crystal	symmetry	case	theory	remark	result
TiHf$_2$Se$_4$S$_2$	C2/m, No. 12	-	HSE06+D3(BJ)	doubtful: it includes the strain energy of another functional's geometry	energy of mixing from Hf2TiS6 and Hf2TiSe6 in the C2/m structure -3.181 meV/atom
Mg2NCl	R-3m	-	PET-OMat-S+D3(BJ) (machine-learned potential)	-	volume 13.7 Å³/atom
Y2CrO5	Pnma	-	r2SCAN+U	-	field gradient Vzz (Cr) -9.19 ×10²¹ V/m²; field gradient's asymmetry (Cr) 0.79; quadrupole coupling size (Cr) 33.3 MHz; highest NQR line (Cr) 18.3 MHz
a-Hf$_{0.65}$La$_{0.19}$Ti$_{0.16}$O$_{1.905}$	-	-	r2SCAN+rVV10	a learned potential made the glass	electronic dielectric constant 4.45; static dielectric constant 23.0
(310) GaLa$_3$O surface	Pm$\bar{3}$m, No. 221	-	r²SCAN	-	work function 2.76 eV
Zr$_3$N$_4$	Pnma, No. 62	-	a calculation of effective masses (r2SCAN on HSE06's structure, without spin-orbit coupling)	-	density-of-states mass of the electrons 4.32 mₑ; density-of-states mass of the holes 0.89 mₑ; mean hole mass 0.87 mₑ; electrons' least distance to the next band, among the states near their edge 0.00 eV; electron mass in the lightest direction 0.73 mₑ; electron mass in the heaviest direction 8.87 mₑ
GaZn$_2$Ti$_3$	P4/mmm, No. 123	ε$_{biax}$ = +0.75% in the (001) plane	HISS	-	lowest optical phonon at the zone centre (negative if imaginary) 103.7 cm⁻¹
WPdRb$_2$S$_4$	Fddd, No. 70	-	r2SCAN+rVV10	-	mean electron effective mass 2.30 m_e
HfSnSi4O12	C2/c	-	r²SCAN	-	formation energy -2.90 eV/atom
(001) Pa$_3$BrO$_8$ surface	C2/m, No. 12	-	r2SCAN+rVV10	may be polar	surface energy 1.10 J/m2
Al$_2$Ga$_2$AgY	P$\bar{3}$m1, No. 164	-	r²SCAN	-	field gradient Vzz (Y) 0.32 ×10²¹ V/m²; field gradient's asymmetry (Y) 0.00; field gradient Vzz (Ag) -2.23 ×10²¹ V/m²; field gradient's asymmetry (Ag) 0.00; field gradient Vzz (Ga) 7.62 ×10²¹ V/m²; field gradient's asymmetry (Ga) 0.00
Co$_2$Fe$_8$Si	C2/m, No. 12	-	r²SCAN	-	elastic constant (C11) 254 GPa; elastic constant (C12) 142 GPa; elastic constant (C13) 151 GPa; elastic constant (C22) 247 GPa; elastic constant (C23) 146 GPa; elastic constant (C33) 251 GPa
CsKS$_2$H$_2$	Pm, No. 6	-	r2SCAN+rVV10	-	distance to the next valence band 0.02 eV
GaPu3S6	Cmc21	-	r²SCAN	-	field gradient Vzz (Ga) -1.87 ×10²¹ V/m²; field gradient's asymmetry (Ga) 0.19; quadrupole coupling size (Ga) 7.72 MHz; highest NQR line (Ga) 3.88 MHz
CdTe	-	Ru$_{\mathrm{Cd}}$ center	DD-RSH-CAM	-	emission width at 300 K (hole capture at charge -1) 0.26 eV
Al$_4$Cu$_5$Pt	P3m1, No. 156	ε$_{biax}$ = -1.2% in the (0001) plane	r²SCAN	doubtful	density of states within about 0.2 eV of the Fermi level 0.283 states/eV per atom